{"formula": "BiReO₄", "sg": "No. 63", "xc": "DFT (PBE)", "magnetic moment [μB/formula unit]": 0.00}
{"formula": "half-Heusler HfPdSn", "xc": "DFT (PBE)", "magnetic moment [μB/formula unit]": 0.00}
{"formula": "KGeBrCl₂", "sg": "No. 62", "xc": "r2SCAN+rVV10", "magnetic moment [μB/formula unit]": 0.00}
{"formula": "Sm₂Mg₅Ni₂Cd", "sg": "No. 12", "xc": "DFT (r2SCAN)", "remark": "4f moments left out", "magnetic moment [μB/formula unit]": 0.00}